Within DFT-r2SCAN, a (001) slab of TiSmO3Cl [C2/m] (top layer Cl, then Sm) (remark: 4f levels left out) is found to have an average surface stress (f_xx + f_yy)/2 (positive in tension) of 1.4 N/m. Within BLYP, AlAu4Mg3 [I4/mmm] is found to have a DOS near E_F (about ±0.2 eV) of 0.241 states/eV per atom. Within HISS, a (11-20) thin film of ZnAgHf (thickness ≈ 9 Å, Mg substituted for the outermost Ag) is found to have a DOS near E_F (about ±0.2 eV) of 0.530 states/eV per atom. CuPtPd2 [P4/mmm] was studied in N12, where its frequency of the lowest Γ-point optical mode (negative values denote imaginary frequencies) equals 112.4 cm^-1.